DFT results

1. Ca2ZnN2 (I4/mmm), N vacancy, in the growth that favours it most: r²SCAN with HSE06 band edges (remark: further charges may be stable) formation energy with the Fermi level at midgap -0.03 eV
2. Fm-3m NiSi2(111) on P42/mbc PdSe(100): r²SCAN+rVV10 with HSE06 band edges (remark: this method failed a lab check: a barrier's change between two metals on one substrate) n-type barrier height 0.17 eV, p-type barrier height 0.74 eV
3. Y$_{6}$AlS$_{4}$ (Cmcm): r2SCAN (remark: metallic, and in good metals electrons carry most of the heat) Pugh ratio (K/G) 1.89, longitudinal speed of sound 5.63 km s⁻¹, speed of sound (transverse waves) 3.14 km s⁻¹, average sound velocity 3.49 km s⁻¹, Debye temperature 365 K, minimum lattice contribution to the thermal conductivity 0.81 W/m·K
4. TiPt2Cu (I4/mmm): HSE06 cell volume per atom 14 Å^3/atom
5. BaSrNi$_{3}$ (P3m1): r²SCAN+rVV10 (remark: metallic, and in good metals electrons carry most of the heat) Pugh ratio (K/G) 2.66, longitudinal speed of sound 3.29 km s⁻¹, speed of sound (transverse waves) 1.65 km s⁻¹, average sound velocity 1.85 km s⁻¹, Debye temperature 186 K, minimum lattice contribution to the thermal conductivity 0.42 W/m·K
6. La$_{2}$Pd$_{3}$Sb (P6$_{3}$/mmc): r2SCAN cell volume per atom 24 Å^3/atom
7. La5O4(TeO3)2Br3 (C2/m): r2SCAN calculated E$_{g}$ 4.0 eV
8. P31c Ge3N4(10-10) on I-42d CuGaSe2(101): r²SCAN+rVV10 with HSE06 band edges valence band offset of Ge$_{3}$N$_{4}$ with respect to CuGaSe$_{2}$ -1.26 eV, conduction band offset of Ge$_{3}$N$_{4}$ with respect to CuGaSe$_{2}$ 1.20 eV
9. Sc$_{4}$O (Cmce), (110) surface plane, 5.6 Å film: PBEsol surface energy per unit area 1.6 J/m2
10. Mg$_{6}$Pt$_{5}$Ga (Immm): r2SCAN cell volume per atom 16 Å^3/atom
11. BaGa$_{2}$SiS$_{6}$ (P1), at 300 K: r2SCAN κ$_{L}$ along a in a single 100 nm grain 0.82 W/m·K, intragrain lattice thermal conductivity along b for a grain size of 100 nm 0.91 W/m·K, lattice thermal conductivity along the c axis within a single 100 nm grain 0.83 W/m·K
12. tetragonal KNbO$_{3}$: HSE06 calculated minimum vertical band gap 3.912 eV
13. Na2PbHgF8 (P2/m): r2SCAN enthalpy of formation -2.3 eV/atom
14. YCu$_{6}$Al$_{5}$ (Fddd): r2SCAN real part of the dielectric function at 633 nm -1.4, imaginary part of the dielectric function at 633 nm 25
15. Nb$_{12}$NiIn$_{3}$ (Pmmm): r2SCAN cell volume per atom 18 Å^3/atom
16. Ta$_{3}$V$_{2}$W$_{3}$ (Immm): r2SCAN mean atoms-in-molecules (AIM) basin volume for Ta 15.4 Å³, mean atoms-in-molecules (AIM) basin volume for V 12.0 Å³, mean atoms-in-molecules (AIM) basin volume for W 19.4 Å³
17. SrCu$_{2}$GeS$_{4}$ (P3$_{2}$21): r2SCAN magnitude of C$_{Q}$(Cu) 12.0 MHz, highest Cu NQR frequency 6.58 MHz, zz component of the Ge electric-field-gradient tensor in its principal axis system -1.65 ×10²¹ V/m², asymmetry parameter of the electric field gradient at Ge 0.71, magnitude of C$_{Q}$(Ge) 7.83 MHz, highest Ge NQR frequency 1.25 MHz
18. MgS (F-43m): HSE06+D3 calculated min. direct gap 4.73 eV, ρ 2.14 g/cm3, energy above the lowest-energy combination of other phases 116 meV/atom; vs experiment: MgS (cubic, Fm-3m): density 2.68 g/cm³ (theoretical density)
19. CsAlSi (P63/mmc): r2SCAN lowest optical-branch frequency at the BZ center (negative for an imaginary mode) 38.13 cm^-1
20. NbSe$_{2}$IBr (P$\bar{1}$), Cl-for-I substitution, 1 in 6: r²SCAN+D3(BJ) lattice parameter along the a axis 6.774 angstrom, lattice parameter b 6.866 angstrom, c 7.678 angstrom, average distance from the impurity site to the 2 nearest atoms 2.659 angstrom, lattice volume change on a per-atom basis -1.421 %
21. hexagonal BaAl$_{2}$O$_{4}$ (P6$_{3}$): r2SCAN ρ 4.07 g/cm3, energy above the lowest-energy combination of other phases -23 meV/atom, cohesive energy per atom 6.27 eV/atom
22. Ta$_{7}$Cr$_{6}$ (R$\bar{3}$m): r2SCAN net spin moment with SOC 0.34 μB per formula unit
23. Ni$_{4}$Pd (I4/m), (100) surface plane: r²SCAN+rVV10 work function 4.7 eV
24. IrPt$_{2}$Sb$_{6}$ (P$\bar{3}$1m): r2SCAN calculated E$_{g}$ 0.0 eV